First-principles data

DFT-r2SCAN predicts that the F 1s core level of monoclinic Sr3P2F [C2/c] (reference: LiF, in space group 225) has a chemical shift of the core level of 3.45 eV, an initial-state core-level shift of 5.13 eV and a screening contribution to the core-level shift of -1.68 eV. r²SCAN+rVV10 predicts that the 119Sn Mössbauer spectrum of triclinic C6H9Cl3N2O5Sn [P-1] has a Sn Mössbauer isomer shift with respect to CaSnO3 or SnO2 of 0.43 mm/s, a Sn quadrupole splitting of 0.18 mm/s, a Vzz at the Sn nucleus of -2.09 ×10²¹ V/m² and a tin electric field gradient (EFG) asymmetry parameter of 0.34.